First-principles data

Compound, Space group, Theory, Remark, Result
In2SiS3, "P-1, no. 2", r²SCAN + spin-orbit coupling, "The undoped crystal's own electrons and holes change the coefficient by 10 μV/K or more up to 10¹⁸ per cm³ at 900 K, and the second set's often at heavier doping and lower temperature too. Those values hang on the gap, and on giving electrons and holes the same relaxation time. r2SCAN usually makes a gap too narrow. HSE06 gives these bands a gap of 1.02 eV", "undoped electrical conductivity over relaxation time along the best-conducting direction at 600 K 0.0055 ×10¹⁸ per Ω m s; undoped electrical conductivity over relaxation time along the best-conducting direction at 900 K 0.13 ×10¹⁸ per Ω m s; σ/τ (no doping, second principal direction, T = 600 K) 0.0032 ×10¹⁸ per Ω m s; σ/τ (no doping, second principal direction, T = 900 K) 0.073 ×10¹⁸ per Ω m s; undoped σ/τ along the least conducting axis at 600 K 0.00062 ×10¹⁸ per Ω m s; undoped σ/τ along the least conducting axis at 900 K 0.016 ×10¹⁸ per Ω m s"
InAlPAs, R3m, PBEsol on HSE06 bands + spin-orbit coupling, -, "300 K ab-plane hole mobility μh 230.2 cm²/Vs; 300 K hole mobility along the crystallographic c axis 95.45 cm²/Vs; in-plane averaged hole mobility μh (strained plane, T = 300 K) 230.2 cm²/Vs"